{"compound": "intermetallic Mg3MnAu4", "space_group": "P4/mmm", "method": "DFT (r2SCAN)", "volume of the unit cell (Z = 1) [Å³]": 138.0}
{"compound": "intermetallic V6MoIr", "space_group": "Amm2", "method": "DFT (r2SCAN)", "unit cell volume (16 atoms) [Å³]": 215.8, "volume per atom [Å³]": 13.49}